Q: What does harmonic phonons in HSE06 (as a correction to r2SCAN's) give for rhombohedral NdGa₃(BO₃)₄ [R32]?
A: The average phonon frequency (HSE06) is 541 cm⁻¹, the HSE06 zero-point energy is 100.6 meV per atom, the wavenumber of the softest cell-doubling phonon with the HSE06 hybrid functional (negative when imaginary) is 49 cm⁻¹, the phonon ω_max (HSE06) is 1462 cm⁻¹, the HSE06 rms displacement of O along one axis at 0 K is 0.0547 Å and the HSE06-calculated mean force constant of the oxygen sublattice is 358 N/m.